First-principles data

We ran strained cells' levels (r2SCAN, without spin-orbit coupling) on AgCu3O2 (R-3m) (temperature: 900, bands: hse06, carriers: electrons, doping: 19) and found that its deformation potential constant E1 for electrons is 4.2 eV.
When CdPSb (C2) (temperature: 600, bands: hse06, carriers: electrons, doping: 19) is calculated with strained cells' levels (r2SCAN, without spin-orbit coupling), the deformation potential constant E1 for electrons is 3.6 eV.
We ran strained cells' levels (r2SCAN, without spin-orbit coupling) on Bi3LuSr3 (P213) (temperature: 600, bands: hse06, carriers: electrons, doping: 19) and found that its deformation potential constant E1 for electrons is 1.4 eV.
When BaMg4SnBi2 (R-3m) (temperature: 900, bands: hse06, carriers: electrons, doping: 19) is calculated with strained cells' levels (r2SCAN, without spin-orbit coupling), the deformation potential constant E1 for electrons is 3.2 eV.
When KNaGa2BiSb7 (Pmn21) (temperature: 600, bands: hse06, carriers: electrons, doping: 19) is calculated with strained cells' levels (r2SCAN, without spin-orbit coupling), the deformation potential constant E1 for electrons is 3.5 eV.